DFT results

compound; symmetry; case; functional; result
MgO; Fm-3m; F on O's site next to a vacancy of O; r²SCAN; energy of the lowest-lying structure found with net charge +3 and pair distance 4.21 Å, referenced to the closest pair -0.04 eV
zinc blende silicon carbide; -; substitutional B on the Si site complexed with substitutional B on the Si site; r²SCAN; energy of the lowest-lying structure found with net charge -2 and pair distance 4.36 Å, referenced to the closest pair -0.20 eV